When Sr3Ga2O6 (I4/mmm) is calculated with HSE06, the unit cell volume (Z = 2) is 298.7 Å³ and the volume per atom is 13.58 Å³.
When cubic Al1 Te1 (Fm-3m, No. 225) is calculated with LDA, the conventional cell volume is 189.4 Å³, the number of atoms in the cell is 8 and the volume per atom is 23.68 Å³.
When pyrite-type OsSe2 is calculated with revTPSS, the unit cell volume is 211.0 Å³, the number of atoms in the cell is 12 and the volume per atom is 17.58 Å³.
We ran PBEsol on tetragonal In2 Ni3 Pd1 Zr2 (P-4m2, No. 115) and found that its unit cell volume (8 atoms) is 126.0 Å³.
We ran PBE on rhombohedral Ge2 Hf1 O10 Zr2 (R-3m, No. 166) and found that its unit cell volume (hexagonal axes) is 470.8 Å³ and its number of formula units Z is 3.
We ran PET-MAD-S 1.6 (machine-learned potential) on tetragonal Pd1 Pt1 Sb4 (P4/mmm, No. 123) and found that its cell volume V (Z = 1) is 145.1 Å³.
When Hf2TiNb4C5 (P-3m1) is calculated with r2SCAN, the unit cell volume (Z = 1) is 155.0 Å³.
We ran r2SCAN on tetragonal As3 Rb1 Zn4 (P4/mmm, No. 123) and found that its unit cell volume (8 atoms) is 179.4 Å³.